Calculated properties

Q: What does PBEsol+DMFT give for C3Nb2TaTi (R3m)?
A: The Sommerfeld coefficient γ is 9.205 mJ/(mol K²).

Q: What does PBEsol+DMFT give for GeNbSc (I4/mmm)?
A: The Sommerfeld coefficient γ is 9.636 mJ/(mol K²).

Q: What does PBEsol+DMFT give for In3La3Rh2 (P-62m)?
A: The Sommerfeld coefficient γ is 11.400 mJ/(mol K²).

Q: What does PBEsol+DMFT give for Mg2NiAl (P63/mmc) (-0.75% uniaxial strain along [1-100])?
A: The Sommerfeld coefficient γ is 3.352 mJ/(mol K²).

Task: estimate the PBEsol+DMFT result for CsCl-type iron monoaluminide (FeAl) (+2% uniaxial strain along [110]).
Answer: Sommerfeld coefficient γ 11.766 mJ/(mol K²)

Q: What does PBEsol+DMFT give for a (001) film of ScVSb (about 13 Å thick (on the ordered crystal's own axes), with Hf for the outermost Sc)?
A: The Sommerfeld coefficient γ is 10.008 mJ/(mol K²).

Q: What does PBEsol+DMFT give for Co2LaMn2P4Y (C222)?
A: The Sommerfeld coefficient γ is 14.28 mJ/(mol K²).

Q: What does PBEsol+DMFT give for ZrNbFeCo3 (R3m)?
A: The Sommerfeld coefficient γ is 36.528 mJ/(mol K²).

Task: estimate the PBEsol+DMFT result for chromium diboride (CrB2) (P6_3/mmc).
Answer: Sommerfeld coefficient γ 3.345 mJ/(mol K²)
In the lab, CrB2 (P6/mmm) shows a Sommerfeld coefficient of 13.59 mJ/(mol K²).

Q: What does PBEsol+DMFT give for Ni3PdAl4 (R3)?
A: The Sommerfeld coefficient γ is 7.096 mJ/(mol K²).

Task: estimate the PBEsol+DMFT result for AgTi (Pmma) (-1.2% biaxial strain in the (010) plane).
Answer: Sommerfeld coefficient γ 14.824 mJ/(mol K²)

Task: estimate the PBEsol+DMFT result for Al3Hf4Ti (Fmmm) (+1.5% biaxial strain in the (001) plane).
Answer: Sommerfeld coefficient γ 30.296 mJ/(mol K²)

Task: estimate the PBEsol+DMFT result for NPtV3 (Pm-3m).
Answer: Sommerfeld coefficient γ 16.545 mJ/(mol K²)

Task: estimate the PBEsol+DMFT result for a film, in (0001) orientation, of Co3Nb (about 14 Å thick).
Answer: Sommerfeld coefficient γ 24.704 mJ/(mol K²)

Q: What does PBEsol+DMFT give for AuNbZr2 (P4/mmm)?
A: The Sommerfeld coefficient γ is 11.392 mJ/(mol K²).

Q: What does PBEsol+DMFT give for the Cr4Fe (1 0 0) surface (C2/m) (11.5 Å film)?
A: The Sommerfeld coefficient γ is 43.555 mJ/(mol K²).

Task: estimate the PBEsol+DMFT result for Al2Ni3Pd6Pt5 (C2).
Answer: Sommerfeld coefficient γ 76.70 mJ/(mol K²)

Task: estimate the PBEsol+DMFT result for AlNi4Sb (F-43m) (on the lattice of MgNi4Sb).
Answer: Sommerfeld coefficient γ 10.266 mJ/(mol K²)

Q: What does PBEsol+DMFT give for Pd3Co2In2 (C2/m)?
A: The Sommerfeld coefficient γ is 78.33 mJ/(mol K²).

Q: What does PBEsol+DMFT give for AuMo (Cmme)?
A: The Sommerfeld coefficient γ is 3.448 mJ/(mol K²).

Task: estimate the PBEsol+DMFT result for OSiTi3 (Pm-3m).
Answer: Sommerfeld coefficient γ 22.340 mJ/(mol K²)

Q: What does PBEsol+DMFT give for NiPSc (Pnma)?
A: The Sommerfeld coefficient γ is 0.462 mJ/(mol K²).

Task: estimate the PBEsol+DMFT result for CoPtNi2Ge2 (P4mm).
Answer: Sommerfeld coefficient γ 14.670 mJ/(mol K²)

Task: estimate the PBEsol+DMFT result for iron diboride (FeB2) (Pmmn).
Answer: Sommerfeld coefficient γ 2.391 mJ/(mol K²)

Q: What does PBEsol+DMFT give for TiMn2Sb (Fm-3m)?
A: The Sommerfeld coefficient γ is 14.716 mJ/(mol K²).

Task: estimate the PBEsol+DMFT result for Co6MnSc4Ti (P-3m1).
Answer: Sommerfeld coefficient γ 59.66 mJ/(mol K²)

Task: estimate the PBEsol+DMFT result for AgCoNi (I4mm).
Answer: Sommerfeld coefficient γ 102.69 mJ/(mol K²)

Task: estimate the PBEsol+DMFT result for AgNiS2 (P6_3/mmc) (+2.25% biaxial strain in the (0001) plane).
Answer: Sommerfeld coefficient γ 9.392 mJ/(mol K²)

Q: What does PBEsol+DMFT give for Co2NiW (P4/mmm) (on the lattice of TiCo2Ni)?
A: The Sommerfeld coefficient γ is 4.400 mJ/(mol K²).

Q: What does PBEsol+DMFT give for Cu3GeO4 (Pmn2_1)?
A: The Sommerfeld coefficient γ is 29.016 mJ/(mol K²).

Task: estimate the PBEsol+DMFT result for Al2B2Fe2Pd (Cmmm).
Answer: Sommerfeld coefficient γ 35.861 mJ/(mol K²)

Task: estimate the PBEsol+DMFT result for Ge2Mn (I4/mmm).
Answer: Sommerfeld coefficient γ 42.39 mJ/(mol K²)